{"compound": "FeRu3Al4", "space_group": "I4/mmm", "system": "99Ru Mössbauer spectrum", "method": "DFT-r2SCAN", "mean isomer shift against Ru metal [mm/s]": -0.39}
{"compound": "Sc2Ru3Sn", "space_group": "P-3m1", "system": "99Ru Mössbauer effect", "method": "DFT-r2SCAN", "mean isomer shift against Ru metal [mm/s]": -0.43}
{"compound": "Ta5Ru6Ge", "space_group": "Immm", "system": "99Ru Mössbauer effect", "method": "DFT-r2SCAN", "mean isomer shift against Ru metal [mm/s]": -0.12}